Computed values

Compound & Symmetry & Functional & Result \\
\hline
orthorhombic GeSnO$_{4}$ & Cmmm & PBE & conventional cell volume 133.2 Å³; number of atoms in the cell 12; volume per atom 11.10 Å³ \\
trigonal MoSeS & P$\bar{3}$m1 & r2SCAN+D4 & conventional cell volume 116.7 Å³; number of formula units Z 2 \\
trigonal ZrNb$_{2}$Si$_{2}$C$_{5}$ & P3m1 & SevenNet-0 (machine-learned potential) & conventional cell volume (Z = 1) 130.7 Å³; volume per atom 13.07 Å³ \\
rhombohedral TlYS$_{2}$ & R$\bar{3}$m & PET-OMAD-S (machine-learned potential) & conventional cell volume (hexagonal axes, Z = 3) 300.4 Å³; volume per atom 25.03 Å³ \\